Q: What does DFT (r2SCAN) give for VCrNi8 (P4/m)?
A: The ρ is 8.941 g/cm^3, the mean nearest-neighbor separation is 2.451 angstrom, the lattice parameter along the a axis is 5.554 angstrom, the cell length c is 3.446 angstrom, the avg. distance from V to its 12 NNs is 2.476 angstrom and the avg. distance from Cr to its 12 NNs is 2.456 angstrom.

Q: What does DFT (r2SCAN) give for CuPdS2 (P21/c)?
A: The ρ is 5.87 g/cm^3, the E_compound − E_competing phases is 277 meV/atom, the cohesive energy (E_coh) is 3.58 eV atom⁻¹ and the electronic DOS g(E_F) is 0.13 per eV per atom.